DFT results

Task: estimate the r²SCAN result for monoclinic YAg3P2S8 [C2/c] (at T = 300 K).
Answer: third-order anharmonic force in classically sampled thermal configurations as a percent of the harmonic force 18, percent of heat-carrying phonon scattering due to four-phonon processes 17 and coherence contribution to lattice thermal conductivity in percent 36

Q: What does r2SCAN with HSE06 band edges give for antisite Mo on the In sublattice in rhombohedral In6MoO12 [R-3] (remark: further charges may be stable)?
A: The (2+/3+) thermodynamic transition level above the valence band edge is 2.80 eV and the (2+/3+) thermodynamic transition level below the conduction band edge is 0.87 eV.

Task: estimate the r²SCAN result for Mn substituting for Ge in β-MoGe2 [I4/mmm] (1 in 18).
Answer: D(E) averaged from about 0.4 eV below to about 0.4 eV above EF 0.283 states/eV per atom, degree of spin polarisation around EF 26.13 %, total magnetic moment per cell 3.606 μ_B and largest local spin magnetic moment μ_spin 3.958 μ_B

Task: estimate the r2SCAN+rVV10 result for C6H7BrClN [Pca21].
Answer: convex hull distance ΔE_hull 165 meV per atom, E_coh per atom 4.57 eV/atom and mass density 1.89 g/cm3

Task: estimate the r²SCAN result for the (2 1 3) tetragonal WCr2 surface [I4/mmm].
Answer: surface energy per unit area 3.28 J m-2

Q: What does r²SCAN give for monoclinic yttrium disulfide (YS2) [P2_1/c]?
A: The wavenumber of the most intense infrared band is 221 cm^-1, the absolute infrared intensity of the most intense band is 385 km/mol, the sum of infrared (IR) band intensities is 1436 km/mol and the highest polar LO phonon frequency is 319 cm^-1.

Q: What does r2SCAN+U give for mullite-type LaMn2O5?
A: The highest lattice vibrational frequency is 692 cm^-1, the highest long-wavelength LO phonon frequency ωLO is 674 cm^-1, the average phonon wavenumber is 369 cm^-1, the first-moment Debye temperature is 708 K, the maximum phonon gap is 0 cm^-1 and the zero-point energy is 68.7 meV per atom.

Q: What does r²SCAN give for monoclinic yttrium orthoniobate (YNbO4) [P2/c]?
A: The pressure derivative of the band gap is 5.7 meV/GPa, the calculated band gap volume deformation potential is -0.90 eV, the calculated logarithmic volume derivative of the minimum direct bandgap is -1.17 eV and the bulk modulus is 158 GPa.

Task: estimate the r²SCAN result for Ta2Nb10RuAu3 [Pmmm].
Answer: lightness in the CIE L*a*b* color space 85, a* value -1, CIELAB yellow-blue coordinate b* 0.00 and CIELAB chroma 1

Q: What does GGA-PBEsol give for rhombohedral LaYSeP [R3m] (remark: without LO-TO splitting)?
A: The top zone-centre optical mode is 289 cm^-1.

Task: estimate the r²SCAN result for the (100) surface of Sr2ZnO3 [Pnma] (ending in Sr over O, from the bulk band edges).
Answer: surface electron affinity 0.92 eV

Q: What does r2SCAN with HSE06 band edges give for Hf on Y's site in YCoO3 [Pnma] (in equilibrium with the phases into which the crystal would decompose)?
A: The formation energy with the Fermi level at midgap is 0.20 eV.

Q: What does r²SCAN give for Cs2CuAsO4 [P21/m]?
A: The effective electron mass at 9° to the ab-plane normal is 0.52 m_e, the electron m* (∥ b) is 0.67 m_e and the effective electron mass at 9° to the a direction is 0.79 m_e.

Task: estimate the r²SCAN result for trigonal Na2RhCuH6 [P-3m1].
Answer: atomic volume 11.1 Å^3/atom

Task: estimate the r²SCAN result for trigonal Li2ZnS2 [P3m1].
Answer: me* 0.25 m_e

Task: estimate the r²SCAN result for amorphous Fe0.71W0.15B0.14 (remark: a learned potential made the glass; this method failed its lab check).
Answer: vibrational thermal conductivity κ_vib (300 K) 0.65 W m⁻¹ K⁻¹